Computed values

We ran r²SCAN+rVV10 on Sc(0001) on KMgF3(110) (cubic perovskite structure) and found that its spacing is 1.52 Å.
When Sr4YZn5 (P4/mmm) is calculated with r2SCAN meta-GGA, the bulk modulus is 33 GPa.
When Sm3WO6(BO3) (P6_3) is calculated with r2SCAN meta-GGA (remark: 4f levels left out), the energy above hull is 0.0 meV/atom, the density is 7.50 g/cm³ and the formation energy with spin-orbit coupling is -3.294 eV/atom.
We ran r2SCAN meta-GGA on Cu2ZnSiSeS3 (Cm) and found that its lattice thermal conductivity in its best direction at 300 K by the Boltzmann equation in r2SCAN is 7.46 W/(m K).
When AcPdRuO6 (P-31c) is calculated with r2SCAN meta-GGA, the electrons per atom (filled shells, Ru 4d) is 5.5, the band centre from the valence band top (filled shells, Ru 4d) is -4.10 eV, the electrons per atom (filled shells, O 2p) is 4.7 and the band centre from the valence band top (filled shells, O 2p) is -3.12 eV.
We ran r2SCAN meta-GGA on Sr5Al2Sn5 (C2/m) and found that its resistivity times mean free path along worst axis is 176 ×10⁻¹⁶ Ω m².
We ran r²SCAN+D3(BJ)-ATM on FrCs5H2F4 (C2/m) and found that its mean electron mass is 0.48 electron masses.
We ran r²SCAN+rVV10 on amorphous La$_{0.61}$Al$_{0.39}$O$_{1.186}$N$_{0.209}$ (remark: a learned potential made the glass) and found that its Cahill-Pohl minimum thermal conductivity at 300 K is 0.83 W/(m K), its Cahill-Pohl minimum thermal conductivity at high temperature is 0.92 W/(m K), its longitudinal speed of sound is 5.03 km/s and its transverse speed of sound is 2.58 km/s.
When HoRu2Si2 (I4/mmm) is calculated with r2SCAN meta-GGA, the elastic constant (C11) is 290 GPa, the elastic constant (C12) is 129 GPa, the elastic constant (C13) is 104 GPa, the elastic constant (C33) is 246 GPa, the elastic constant (C44) is 76.0 GPa and the elastic constant (C66) is 127 GPa.
We ran r²SCAN+rVV10 shifted to the HSE06 gap on UCl3·7H2O (P-1) and found that its refractive index at 589 nm (at 3° from c) is 1.62, its refractive index at 589 nm (at 37° from a) is 1.65 and its refractive index at 589 nm (at 35° from b) is 1.67.
We ran r²SCAN+rVV10 on C8H8O (P2_1/c) and found that its theoretical least direct gap is 3.20 eV.
We ran r²SCAN+rVV10 on TlBrCl4 (C2/c) and found that its band centre from the valence band top (filled shells, Cl 3p) is -2.02 eV.
We ran DD-r²SCANH on full-Heusler Fe2TiSi and found that its excess of the least direct gap over the band gap by DD-r2SCANH is 0.04 eV.
We ran r2SCAN meta-GGA on NaAgO (I4/mmm) and found that its electron Frohlich coupling is 0.974, its electron polaron binding is 45 meV, its electron polaron mass is 0.71 m_e, its hole Frohlich coupling is 2.38, its hole polaron binding is 113 meV and its hole polaron mass is 5.7 m_e.
We ran r²SCAN+U+rVV10 on CsCo2AsBr8 (R-3) and found that its electron mass (in the ab plane) is 7.7 m_e.
We ran r²SCAN+rVV10 shifted to the HSE06 gap on C22H24N2NiO8 (P-1) and found that its onset of direct absorption at 10 per μm is 3.53 eV, its direct absorption at 589 nm is 0.00 per μm and its efficiency of an ideal solar cell 0.5 μm thick by direct absorption is 2.8 %.
When Gd5Ru2O12 (C2/m) is calculated with r2SCAN meta-GGA, the vibrational free energy (50 K) is 61 meV/atom, the vibrational free energy (100 K) is 59 meV/atom, the vibrational free energy (200 K) is 49 meV/atom, the vibrational free energy (298 K) is 32 meV/atom, the vibrational free energy (600 K) is -59 meV/atom and the vibrational free energy (1000 K) is -237 meV/atom.
When CaIn2O4 (Cmcm) (+1.5% biaxial strain in the (100) plane, other dimensions held) is calculated with SevenNet-l3i5+D3(BJ) (machine-learned potential), the energy relative to the unstrained cell is 5.780 meV/atom and the mean in-plane stress, positive in tension is 4.653 GPa.
When LaTe3 (Cmcm) is calculated with r²SCAN+rVV10, the bulk modulus is 42 GPa.
When the (211) surface of HoPd3S4 (Pm-3n) is calculated with r2SCAN meta-GGA, the work function is 5.04 eV.
We ran r2SCAN meta-GGA on TiCu2Ga3 (Cmmm) and found that its volume is 14.0 Å³ per atom.
We ran DFT-LDA on Cu6Pd2BiSb (P-6m2) (on the lattice of Cu6In2BiSb) (remark: doubtful: the k-mesh, or the interpolation on it, may be too coarse) and found that its density of states within about 0.2 eV of the Fermi level is 0.364 states/eV per atom.
When HfVSe2Te2 (P-6m2) is calculated with rVV10, the elastic constant C44 is 6.27 GPa and the largest spin moment on one atom is 1.230 μB.
When TlAlS2 (C2/c) is calculated with HSE06 hybrid DFT (remark: doubtful: it relaxed to a cell whose proportions differ from the given one's by over 8%), the volume is 28.0 Å³ per atom.
We ran r2SCAN meta-GGA on Sc2NiIr (P4/mmm) and found that its interband ε2 (0.5 eV) is 56, its interband ε2 (0.75 eV) is 34, its interband ε2 (1 eV) is 25, its interband ε2 (1.25 eV) is 19, its interband ε2 (1.5 eV) is 15 and its interband ε2 (2 eV) is 8.1.
We ran r²SCAN+rVV10 on tetragonal V3B2(100) grown on cubic barium stannate (100) (remark: this method failed a lab check: work of separation) and found that its work of separation is 3.45 J/m².
We ran DFT (PBEsol) on In2Si2S3O3 (P1) (-1% uniaxial strain along [001]) and found that its lowest optical phonon at the zone centre (negative if imaginary) is 58.25 cm⁻¹.
When EuCuIn4 (Cmcm) is calculated with r2SCAN meta-GGA, the resistivity times mean free path along worst axis is 23.7 ×10⁻¹⁶ Ω m².
We ran r2SCAN meta-GGA on Rb3ScO3 (C2/m) and found that its nearest neighbours (Sc–O) is 1.95 Å and its nearest neighbours (Rb–O) is 2.68 Å.
When Fr2IrCl6 (Fm-3m) is calculated with r²SCAN+rVV10, the mean electron mass is 2.70 electron masses.
When ordered Cd0.8Zn0.2Se (I-4m2) is calculated with Stillinger-Weber (force field), the elastic constant C44 is 33.31 GPa, the Poisson's ratio (Hill average) is 0.270, the longitudinal speed of sound in a polycrystal is 4.118 km/s, the transverse speed of sound in a polycrystal is 2.313 km/s and the elastic Debye temperature is 256.6 K.
We ran r2SCAN meta-GGA on CaLaPd8B2 (P6/mmm) and found that its energy of formation is -0.66 eV per atom.